| formula | symmetry | theory | remark | result |
|---|---|---|---|---|
| Rb3(SeO4)2 | C2/m | r2SCAN | the magnetic order is undecided | total magnetic moment 1.00 μB per formula unit |
| S3Se3VZr2 | P3m1, #156 | HISS | another spin order may be lower | magnetic moment 1.00 μB per formula unit |
| TaSiO4 | P3 | r2SCAN | - | total magnetic moment 0.00 μB per formula unit |
| Cr2H3O6V | P212121, #19 | r2SCAN+U+rVV10 | - | net moment per formula unit 0.00 μB |